{"formula": "AuBiTe2", "sg": "P3m1", "xc": "PBEsol", "unit cell volume [Å³]": 141.9, "number of atoms in the cell": 4, "volume per atom [Å³]": 35.47}